With DFT (r2SCAN), we obtain for Sc2O3 (P-3m1) a magnetic moment per formula unit of 0.00 μB. With PBEsol+SOC, we obtain for IrCo2PtSi4 (iridium cobalt platinum silicide) (Pmmm) (remark: another spin order may be lower) a magnetic moment per formula unit of 1.15 μB. With r2SCAN+U, we obtain for CuMg12Ni4ScO18 (P4/nmm) a magnetic moment per formula unit of 0.00 μB. Calculations on the Y-Zr-Ga compound YZrGa3 (Cmcm) with DFT (r2SCAN) yield a magnetic moment per formula unit of 0.00 μB. With DFT (r2SCAN), we obtain for Sc4Mg9N3 (scandium magnesium nitride) (R-3m) a magnetic moment per formula unit of 0.00 μB. Calculations on the La-Rh-In compound La4RhIn3 (P4/mmm) with DFT (r2SCAN) yield a magnetic moment per formula unit of 0.20 μB. With DFT (r2SCAN), we obtain for ZnSnAsP (I2_12_12_1) a magnetic moment per formula unit of 0.00 μB. With DFT (r2SCAN), we obtain for the Hf-Zr-Os compound HfZrOs2 (P4/mmm) a magnetic moment per formula unit of 0.00 μB. Calculations on MnIn23As8Se23Br (Cm) with r2SCAN+rVV10 (remark: the magnetic order is undecided) yield a magnetic moment per formula unit of 0.00 μB. Calculations on Ga2Se5 (gallium selenide) (I4/m) with DFT (r2SCAN) yield a magnetic moment per formula unit of 0.00 μB. With DFT (r2SCAN), we obtain for the Ta-Nb-Os-Ir compound TaNb2Os4Ir (Cmmm) a magnetic moment per formula unit of 0.00 μB. Calculations on the Mn-Fe-Ni compound MnFeNi2 (Pmmm) with WC (remark: another spin order may be lower) yield a magnetic moment per formula unit of 3.82 μB. Calculations on the Li-Pu-Pt compound LiPuPt (P6_3/mmc) with DFT-PBE yield a magnetic moment per formula unit of 0.00 μB. Calculations on NaTl2Cl3 (I4/mmm) with r2SCAN+rVV10 yield a magnetic moment per formula unit of 0.00 μB. With DFT (r2SCAN), we obtain for Sc2Co5B4 (Fmmm) a magnetic moment per formula unit of 0.00 μB. Calculations on PdNi3 (Cmmm) with revTPSS (remark: another spin order may be lower) yield a magnetic moment per formula unit of 2.35 μB.